{"formula": "YAl2", "sg": "Fd-3m", "xc": "PET-OMAD-S (machine-learned potential)", "unit-cell volume [Å³]": 474.5, "number of formula units Z": 8}